- ZnAs2O4 (P21/c), start: r²SCAN: G0W0 from r2SCAN minimum over k of E$_c$(k) − E$_v$(k) in r2SCAN-based G0W0 6.06 eV, lowest direct bandgap relative to the fundamental bandgap (one-shot GW from r2SCAN) 0.18 eV
- CsCuZnTiSe$_4$ (Pc), start: r²SCAN: G0W0 from r2SCAN minimum over k of E$_c$(k) − E$_v$(k) in r2SCAN-based G0W0 3.03 eV, lowest direct bandgap relative to the fundamental bandgap (one-shot GW from r2SCAN) 0.18 eV